When CuZnBS3 [C222, no. 21] is calculated with r2SCAN, the total spin moment per formula unit is 0.00 μB.

We ran r2SCAN+rVV10 on CsCoAmS3 [Cmcm, no. 63] and found that its total moment μ_tot is 0.00 μB per formula unit.

When TaRuSe4 [Pmn2_1, no. 31] is calculated with r2SCAN+rVV10, the total magnetic moment is 0.01 μB per formula unit.

When CaLaAgHgO4 [P2/m, no. 10] is calculated with r2SCAN, the net magnetic moment per f.u. is 0.00 Bohr magnetons.

We ran r2SCAN+D4 on Bi3AsS3 [R3m] and found that its magnetic moment per formula unit is 0.00 μB.

We ran r2SCAN on Ba7SnW16O48 [Cm] and found that its total magnetic moment is 0.00 μB per formula unit.

When PtAuO4 [Cmmm, no. 65] is calculated with r2SCAN, the net moment is 0.00 μB/formula unit.

When Sc4CoNi2Ir [R-3m, no. 166] is calculated with r2SCAN, the total spin moment per formula unit is 1.88 μB.

When Nb2Co3Zn [P63/mmc] is calculated with r2SCAN, the total magnetic moment is 6.47 μB per formula unit.

We ran BLYP on L12 Ni3Fe [Pm-3m, no. 221] and found that its net magnetic moment per f.u. is 4.69 Bohr magnetons.

We ran LDA on CoTeBr [Pmmn, no. 59] and found that its net moment is 0.00 μB/formula unit.

We ran r2SCAN on MnCd2In4Pb2 [C2/m] and found that its magnetic moment per formula unit is 0.00 μB.

When Ni4Sb2O9 [Cc, no. 9] is calculated with r2SCAN+U, the net moment per formula unit is 0.00 μB.

We ran r2SCAN+rVV10 on V6GeSn5 [P3m1, no. 156] (remark: doubtful: the run may have ended in a false, metastable or unconverged electronic or spin state; another spin order may be lower) and found that its total spin moment is 4.39 μB per formula unit.

We ran r2SCAN on Sc2ZrSnO6 [R3, no. 146] and found that its total moment μ_tot is 0.00 μB per formula unit.

When LiNdO2 [P3m1] is calculated with r2SCAN (remark: 4f moments left out), the total magnetic moment per formula unit is 0.00 μB.

When Ca2NiTe4O10Cl2 [P-1, no. 2] is calculated with r2SCAN+U, the magnetic moment is 2.00 μB/formula unit.

When OsSe2Br12 [C2/m, no. 12] is calculated with r2SCAN+rVV10, the total magnetic moment per formula unit is 0.00 μB.

When KInGe4Se6S4 [C2, no. 5] is calculated with r2SCAN+rVV10, the net moment per formula unit is 0.00 μB.

When RbTiSe2 [C2/c, no. 15] is calculated with GAM (remark: other calculations of this phase find no net moment), the total magnetic moment per formula unit is 1.0 μB.

We ran r2SCAN on RbMn2P2H [C2/m, no. 12] and found that its net moment is 0.00 μB/formula unit.

When SrTiRh [P4/nmm] is calculated with r2SCAN, the net magnetic moment is 0.00 μB/formula unit.

We ran HSEsol on Ga7Al8GeSb16 [P1, no. 1] and found that its magnetic moment is 0.00 μB per formula unit.

We ran PBE+U on CoCrNiO4 [Imma, no. 74] (remark: another spin order may be lower) and found that its total magnetic moment is 1.00 μB per formula unit.

When manganese disilicide [P6_422, no. 181] is calculated with r2SCAN (remark: another spin order may be lower), the net magnetic moment per f.u. is 1.00 Bohr magnetons.

When LaFe2Zn2C [P4/mmm] is calculated with HSE12 (remark: another spin order may be lower), the total spin moment is 5.93 μB/formula unit.

We ran r2SCAN+D4 on Hg2MoO4 [P2/c] and found that its net magnetic moment is 0.00 μB/formula unit.

When Cs2SiB4O9 [C2] is calculated with r2SCAN, the magnetic moment is 0.00 μB/formula unit.

When manganese aluminum oxide spinel is calculated with r2SCAN+rVV10, the net magnetic moment per f.u. is 0.00 Bohr magnetons.

When K2LiVO4 [Cmc21] is calculated with r2SCAN, the magnetic moment per formula unit is 0.00 μB.

We ran r2SCAN+rVV10 on SbAs2S4 [P1, no. 1] and found that its magnetic moment is 0.00 μB per formula unit.

We ran PBEsol on LuScMn4O8 [C2/m] (remark: not the ground state) and found that its magnetic moment per formula unit is 17.84 μB.